formula & space group & method & volume per atom [Å^3/atom] \\
\hline
Ba15Ti24SnO64 & Cm & r2SCAN meta-GGA & 14.5 \\